Simulation summary

We ran r2SCAN on Cd₄Te₃Se in Pmm2 and found that its net magnetic moment per formula unit is 0.00 μB. We ran HSE03 on inverse spinel Co₂SnO₄ in Imma (remark: not the ground state) and found that its net magnetic moment per formula unit is 6.00 μB. When TiOCl in Pmmn is calculated with vdW-DF-cx, the net magnetic moment per formula unit is 0.00 μB. We ran r2SCAN+rVV10 on Ti₂PTe₂ in P6₃/mmc and found that its net magnetic moment per formula unit is 0.00 μB. When TiN in P-6m2 is calculated with LDA, the net magnetic moment per formula unit is 0.00 μB. We ran r2SCAN+rVV10 on Hg₂₄Zn₇TaSe₃₂ in I4̄2m (remark: the magnetic order is undecided) and found that its net magnetic moment per formula unit is 0.00 μB. We ran r2SCAN+rVV10 on Mg₅TaO₃N₃ in P31m and found that its net magnetic moment per formula unit is 0.00 μB. When K3P in P63/mmc is calculated with r2SCAN+rVV10, the net magnetic moment per formula unit is 0.00 μB. We ran r2SCAN on Sc4PdZn3 in Im-3m and found that its net magnetic moment per formula unit is 0.00 μB. When TiSn₃Sb₅ in P4̄3n is calculated with r2SCAN+rVV10, the net magnetic moment per formula unit is 0.00 μB. We ran MS2 on orthorhombic perovskite NaOsO₃ (remark: in its own antiferromagnetic order) and found that its net magnetic moment per formula unit is 0.00 μB. We ran r2SCAN+rVV10 on Zr₃AuN in I4/mcm and found that its net magnetic moment per formula unit is 0.00 μB. We ran r2SCAN+rVV10 on Y₂MnBBi in C2/m and found that its net magnetic moment per formula unit is 0.00 μB. When Ti₁₀Sn₆Si in P3̄1m is calculated with r2SCAN, the net magnetic moment per formula unit is 0.00 μB. We ran PBE on Co₃Fe₂NiP₄ in Pmm2 (remark: another spin order may be lower) and found that its net magnetic moment per formula unit is 2.35 μB. We ran r2SCANh on KNO in P2₁/c and found that its net magnetic moment per formula unit is 0.00 μB. We ran r2SCAN on Ta₆Pd₁₆Si₇ in Fm3̄m and found that its net magnetic moment per formula unit is 0.00 μB. We ran r2SCAN on AgCuFe2O4 in P-6m2 (remark: other calculations of this phase find no net moment) and found that its net magnetic moment per formula unit is 10.0 μB. We ran r2SCAN on NaZnSb in P4/nmm and found that its net magnetic moment per formula unit is 0.00 μB. We ran PBE+D3(BJ) on LaVSe4 in P2/m (remark: another spin order may be lower) and found that its net magnetic moment per formula unit is 1.58 μB. We ran PBEsol on tetragonal CoFe and found that its net magnetic moment per formula unit is 0.00 μB. We ran r2SCAN on BaSrCu₄O₄ in I4̄m2 and found that its net magnetic moment per formula unit is 0.00 μB. We ran r2SCAN+rVV10 on V₂O(PO₄) in I4₁/amd and found that its net magnetic moment per formula unit is 5.00 μB. When PuSi in Pnma is calculated with PBEsol+SOC, the net magnetic moment per formula unit is 5.15 μB. We ran r2SCAN+rVV10 on Ac₃BiSe₃ in R3c and found that its net magnetic moment per formula unit is 0.00 μB. We ran r2SCAN+D4 on Th2SeI2 in R-3m and found that its net magnetic moment per formula unit is 0.00 μB. We ran r2SCAN on ScBiFe₂O₆ in R3 (remark: other calculations of this phase find no net moment) and found that its net magnetic moment per formula unit is 7.04 μB. When Sb₄Te₃ in R3̄m is calculated with r2SCAN+D4, the net magnetic moment per formula unit is 0.00 μB. When Ti₆RhGe₂ in P6̄2m is calculated with r2SCAN, the net magnetic moment per formula unit is 0.00 μB. We ran r2SCAN+rVV10 on MnCoSe₂ in P4̄m2 (remark: other calculations of this phase find no net moment) and found that its net magnetic moment per formula unit is 5.68 μB. We ran r2SCAN on C₃N in R3̄m and found that its net magnetic moment per formula unit is 0.00 μB. When Cu₂RuO₅ in P2/m is calculated with HSE06 (remark: the magnetic order is undecided), the net magnetic moment per formula unit is 1.00 μB.